Simulation summary

Compound	Space group	Functional	Mean electron effective mass [electron masses]
monoclinic Ac(CN2)I	P21/m	r²SCAN	1.30
triclinic C4H8Li2O8	P-1	r2SCAN+rVV10	5.30